Simulation summary

ordered Cu2Se2.5S0.5 (space group Pmmn) by DFT-r2SCAN → intraband plasma energy at the r2SCAN level 3.08 eV, 300 K resistivity of 8-nm-wide square nanowires calculated with the r²SCAN functional 79.8 μΩ cm, Ziman resistivity ρe-ph at T = 77 K (r²SCAN) 17.39 μΩ cm, electron transport lifetime τtr at 300 K (Drude model, r2SCAN) 6.0 fs, temperature coefficient of the phonon-limited resistivity at 300 K 0.348 % per K, resistivity ratio of the least conductive to the most conductive direction at the r2SCAN level 1.54
PmMg (space group Pm-3m) by DFT-r2SCAN → intraband plasma energy at the r2SCAN level 3.43 eV, 300 K resistivity of 8-nm-wide square nanowires calculated with the r²SCAN functional 72.3 μΩ cm, Ziman resistivity ρe-ph at T = 77 K (r²SCAN) 12.23 μΩ cm, electron transport lifetime τtr at 300 K (Drude model, r2SCAN) 6.8 fs, temperature coefficient of the phonon-limited resistivity at 300 K 0.349 % per K, resistivity ratio of the least conductive to the most conductive direction at the r2SCAN level 1.00